Calculated properties

compound; method; barrier height for holes going from Ag2SeO4 to InP [eV]; barrier height for electrons going from InP to Ag2SeO4 [eV]
InP(110) (F-43m) with an Ag2SeO4(011) (Fddd) overlayer; r2SCAN+rVV10 with HSE06 band edges; -1.46; -0.81